Formula	Space group	Method	WGP extinction ratio at 193 nm [dB]	Transmission of the wire grid at 193 nm [%]
UTi3Tc4	Pmmm, orthorhombic	Meep, on r2SCAN	17.9	39
La4As3S	Cmmm, orthorhombic	Meep, on r2SCAN	25.3	30